{"formula": "melt-quenched amorphous (In2O3)0.312(Ga2O3)0.25(ZnO)0.438", "xc": "r²SCAN with HSE06's shift", "remark": "a learned potential made the glass", "index of refraction at 633 nm": 2.048}
{"formula": "melt-quenched amorphous (SnO2)0.663(Ga2O3)0.13(ZnO)0.154(In2O3)0.053", "xc": "r²SCAN with HSE06's shift", "remark": "a learned potential made the glass", "index of refraction at 633 nm": 2.057}
{"formula": "amorphous Zn57Sn19Ga12In12 oxide", "xc": "r²SCAN with HSE06's shift", "remark": "a learned potential made the glass", "index of refraction at 633 nm": 2.058}